DFT-r2SCAN run on Sr2Al2SiO7 in P2_1 finished: volume of the conventional unit cell = 323.8 Å³, number of atoms in the cell = 24
DFT-r2SCAN run on Zr2VGe3Sb3 in P4/nmm finished: volume of the conventional unit cell (Z = 2) = 358.6 Å³